1. P-62m Pd2Si(0001) on Fd-3m C(111): r²SCAN+rVV10 with HSE06 band edges (remark: this method failed a lab check: a barrier's change between two metals on one substrate) electron barrier 4.18 eV, hole barrier 1.13 eV